Simulation summary

orthorhombic LiVSiO₄ [Pnma], element: O; r²SCAN+U; surface oxygen vacancy formation energy 5.49 eV